DFT results

When Br substituting for Te (site 2 of 4) in Cd5ZnSe2Te4 (space group P3m1) (1 in 16) is calculated with DFT (r2SCAN), the unit cell dimension a is 4.493 angstrom, the c-axis length is 22.03 angstrom, the ⟨d⟩ from the doped site to its 4 NNs is 2.911 angstrom and the relative change in volume per atom is 0.502 %. When AgLaO4Ti (space group #129) is calculated with G0W0@r²SCAN (with r²SCAN's spin-orbit coupling added), the theoretical direct bandgap Eg,dir (G0W0 with SOC) is 3.54 eV and the theoretical ΔEg (direct minus fundamental, SOC-corrected G0W0) is 0.38 eV. We ran PET-OMAD-S (machine-learned potential) on Ga2RuZn (space group #123) (remark: doubtful: it relaxed to a cell whose proportions differ from the given one's by over 8%) and found that its lowest ω_opt(Γ) (< 0 if imaginary) is 122.4 cm-1. We ran r²SCAN+U on Li3O6TiV2 (space group #2) and found that its ΔHf is -2.62 eV/atom.